We ran AM05 on SbTlF6 [R-3, #148] and found that its cell volume V (hexagonal axes, Z = 3) is 496.1 Å³. When Ag2Na3H5 [C2/m] is calculated with BEEF-vdW, the cell volume V is 351.4 Å³, the number of atoms in the cell is 20 and the volume per atom is 17.57 Å³. When InGaOs [I4mm, #107] is calculated with PBEsol, the cell volume V (Z = 2) is 96.80 Å³. When Mg2PI [R3m, #160] is calculated with PBEsol, the cell volume V (hexagonal axes) is 356.0 Å³ and the number of formula units Z is 3. We ran SevenNet-0 (machine-learned potential) on FeNi3 [I4/mmm, #139] and found that its cell volume V (Z = 2) is 88.25 Å³ and its volume per atom is 11.03 Å³. When Ba3NbVO8 [R3m] is calculated with r2SCAN, the cell volume V (hexagonal axes, Z = 3) is 650.9 Å³. We ran r2SCAN on FeNbGe [Pnma, #62] and found that its cell volume V is 177.0 Å³, its number of formula units Z is 4 and its volume per atom is 14.75 Å³. We ran vdW-DF2 on InGaBAlP4 [Pm, #6] and found that its cell volume V (8 atoms) is 170.1 Å³ and its volume per atom is 21.27 Å³.